DFT results

BiCrAsO₆ in C2 by r2SCAN+U → average spin moment ms per Cr site including the moments it induces 2 Bohr magnetons
EuLu2O4 in Pnma by r2SCAN shifted to the HSE06 gap → calculated E_onset − Eg 0.00 eV, ideal solar cell efficiency η (thickness L = 0.5 μm, direct absorption) 21.5 %